First-principles data

At the GGA-PBEsol level, Ti2PtZn [P4/mmm] shows a volume of the unit cell of 60.55 Å³ and a number of formula units Z of 1.

At the MACE-MPA-0+D3(BJ) (machine-learned potential) level, cubic Ag2O [Pn-3m] shows a cell volume of 108.4 Å³ and a number of formula units Z of 2.

According to PET-OMAD-S (machine-learned potential), PbZrO3 [P4mm] has a unit cell volume (5 atoms) of 71.94 Å³.

According to r2SCAN+rVV10, Ac16Ga8AsN23 [P2] has a volume of the unit cell of 836.2 Å³, a number of formula units Z of 1 and a volume per atom of 17.42 Å³.

At the r2SCAN+D3(BJ)-ATM level, cubic ScN shows a unit cell volume (Z = 4) of 90.33 Å³.

According to MACE-MPA-0 (machine-learned potential), BaPt2Zn4 [I4/mmm] has a unit cell volume of 256.2 Å³, a number of formula units Z of 2 and a volume per atom of 18.30 Å³.

According to GGA-PBEsol, NaBiTi2O6 [I-42m] has a unit cell volume of 226.1 Å³ and a number of formula units Z of 2.

According to r²SCAN, InAl3O3N2 [P63mc] has a unit cell volume (18 atoms) of 191.9 Å³.

According to GGA-PBE, rutile (TiO2) has a cell volume V of 63.93 Å³ and a number of atoms in the cell of 6.

According to GGA-PBEsol, Ag8In [I4/mmm] has a unit cell volume of 308.3 Å³ and a number of atoms in the cell of 18.

At the rigid-ion Morse (force field) level, α-PbO2-type GeO2 shows a unit cell volume (12 atoms) of 112.2 Å³.

According to optB88-vdW, TaNbAsBi [Pc] has a volume of the unit cell of 167.9 Å³ and a number of atoms in the cell of 8.

At the r2SCAN+rVV10 level, SiC2F5 [P1] shows a cell volume (Z = 8) of 838.4 Å³.

At the r²SCAN level, AgO [P42/mmc] shows a unit cell volume (Z = 2) of 58.07 Å³ and a volume per atom of 14.52 Å³.

According to r²SCAN, W2CoPt [I4/mmm] has a cell volume V of 113.0 Å³ and a number of formula units Z of 2.

According to r²SCAN, CaRhBi2 [Cmcm] has a conventional cell volume (16 atoms) of 437.3 Å³.